Crystal & Symmetry & System & Theory & γ$_{surf}$ [J/m²] \\
\hline
TiTa2Nb2 & C2/m & (110) surface, 4.3 Å film & r2SCAN+SOC & 2.56 \\
CeCoGa(001) & C2/m & top layer Ce, then CoGa & r²SCAN & 1.20 \\